In2Se5 (Cc); MACE-MPA-0+D3(BJ) (machine-learned potential); volume 27.9 Å³ per atom
ZnBa2Sb (Amm2); r2SCAN+rVV10; plasma frequency 1.76 eV; rms Fermi velocity 3.09 ×10⁵ m/s; resistivity times mean free path 53.6 ×10⁻¹⁶ Ω m²; lowest plasma frequency 0.77 eV; highest plasma frequency 2.29 eV; resistivity times mean free path along best axis 34.0 ×10⁻¹⁶ Ω m²
Ag2PdBa2 (C2/m); r2SCAN; resistivity times mean free path along worst axis 38.3 ×10⁻¹⁶ Ω m²
GaPdPt2 (Fmmm); r2SCAN; plasma frequency 4.31 eV; rms Fermi velocity 4.25 ×10⁵ m/s; resistivity times mean free path 12.2 ×10⁻¹⁶ Ω m²; lowest plasma frequency 4.01 eV; highest plasma frequency 4.47 eV; resistivity times mean free path along best axis 11.2 ×10⁻¹⁶ Ω m²
CoCr3NbTa (P2/m), SL with (m, n) = (1, 1); PBEsol; mean distance from Nb to its 16 nearest neighbours 2.855 Å; mean distance from Ta to its 16 nearest neighbours 2.852 Å
Hf3GeP2 (Immm); r2SCAN; states at the Fermi level 0.34 per eV per atom
CaSiF6 (P-1); r2SCAN+U, scaled to measurement; energy of Mn²⁺'s emission from r2SCAN+U 2.21 eV
PtRh3Sr2Ge4 (P-4m2); r2SCAN; colour CIELAB (L*) 76; colour CIELAB (a*) 4; colour CIELAB (b*) 8; colour CIELAB (C*) 9
Zn6Au2La (P4/mmm); r2SCAN; unscreened plasma energy of free electrons 6.45 eV; least unscreened plasma energy over polarisations 4.52 eV; lowest plasmon 11.63 eV; plasmonic quality −ε1/ε2 at 633 nm 0.15; sunlight absorbed by an opaque piece 29 %; daylight through a 10 nm film 14 %
anti-K2NiF4-type Bi2Ca4O, V_Bi, optimal growth conditions for forming the defect; r2SCAN+rVV10 with HSE06 band edges; formation energy with Fermi level at valence band top (charge +3) -0.15 eV; formation energy with Fermi level at valence band top (charge +2) -0.46 eV; formation energy with Fermi level at valence band top (charge +1) -0.07 eV; formation energy with Fermi level at valence band top (charge 0) 1.30 eV; formation energy with Fermi level at valence band top (charge -1) 3.34 eV
CuRh2NbTi (Ama2); GAM; volume 16.0 Å³ per atom
CaO2 (C2/c); r2SCAN; elastic constant (C46) 8.4 GPa
Al4GaP2Sb3 (Cm); r2SCAN; formation energy -0.40 eV per atom
NbNiP2 (P63/mmc), W_Nb, 1-in-8 replacement; MACE-MPA-0 (machine-learned potential); substitution energy 1.52 eV
Nb5Si3B (P63/mcm); r2SCAN; shear modulus 136 GPa; Young's modulus 337 GPa
In5P3S3 (Pmm2), at 600 K; r2SCAN+rVV10; frequency below which heat is carried (50%) 38 cm-1; frequency below which heat is carried (90%) 98 cm-1
CdGeI4 (C2/m); r2SCAN+rVV10; band centre from the valence band top (filled shells, I 5p) -1.99 eV
CuPd (110) on SiO2 (001) (α-cristobalite structure); r2SCAN+rVV10; spacing 1.77 Å
Cu4Mn3Ge2 (P-62m); r2SCAN; interband ε2 (3 eV) 11; interband ε2 (5 eV) 11
ordered Mg0.5Cd0.5Te (R3m); GW (G₀W₀@r2SCAN); calculated least direct gap 2.67 eV; quasiparticle weight at valence top 0.78; quasiparticle weight at conduction bottom 0.80; calculated band gap with spin-orbit coupling 2.41 eV; calculated least direct gap with spin-orbit coupling 2.41 eV
K2SrNb6Cl18 (R-3), (01-12) surface, ending in Cl over K, 2 Cl and Nb, from the bulk band edges; r2SCAN; surface electron affinity 3.80 eV
P-4m2 AlInP2 (112) [zincblende (110)]/I-42d ZnGeAs2 (110) junction, coincidence cell 2; r2SCAN+rVV10 with dielectric-dependent hybrid r2SCAN band edges (remark: not checked against measurements); valence offset (film less substrate) -0.80 eV; conduction offset (film less substrate) 0.59 eV
Ga4Sr3BaSi4 (P-6m2); PBEsol; bulk modulus 57 GPa
Zn2Fe6C (P4/mmm); r2SCAN; resistivity times mean free path along worst axis 20.8 ×10⁻¹⁶ Ω m²; spin polarisation of current 55 %